DFT results

According to r2SCAN+U, CoF<sub>3</sub> (cobalt(III) fluoride) (C222<sub>1</sub>, no. 20) has a magnetic moment of 0.00 μB per formula unit.

At the r2SCAN level, Mo6Sc2CuBiO24 (P2_1) (remark: the magnetic order is undecided) shows a magnetic moment of 2.00 μB per formula unit.

At the r2SCAN level, Ba3Ir2O9 (R-3c) shows a magnetic moment of 0.00 μB per formula unit.

At the r2SCAN+rVV10 level, NiSe<sub>4</sub> (R-3, no. 148) shows a magnetic moment of 0.00 μB per formula unit.

According to PBEsol, CsCl-type cobalt monosilicide has a magnetic moment of 0.48 μB per formula unit.

At the r2SCAN+U level, GeV<sub>2</sub>O<sub>6</sub> (C2/m, no. 12) shows a magnetic moment of 0.00 μB per formula unit.

At the r2SCAN+rVV10 level, Mg2ScAlSe5 (P-3m1, no. 164) shows a magnetic moment of 0.00 μB per formula unit.

At the r2SCAN level, C<sub>16</sub>H<sub>24</sub>Br<sub>4</sub>CuN<sub>2</sub> (C2, no. 5) (remark: another spin order may be lower) shows a magnetic moment of 1.00 μB per formula unit.

At the r2SCAN+rVV10 level, VOBr<sub>2</sub> (vanadyl dibromide) (Immm, no. 71) shows a magnetic moment of 0.00 μB per formula unit.

At the r2SCAN+rVV10 level, LiSrAlP<sub>2</sub> (P3m1, no. 156) shows a magnetic moment of 0.00 μB per formula unit.

According to r2SCAN, NbMo<sub>4</sub>ReSi<sub>2</sub> (P-4m2, no. 115) has a magnetic moment of 0.00 μB per formula unit.

At the r2SCAN+rVV10 level, SrCO<sub>3</sub> (strontium carbonate) (R3m, no. 160) shows a magnetic moment of 0.00 μB per formula unit.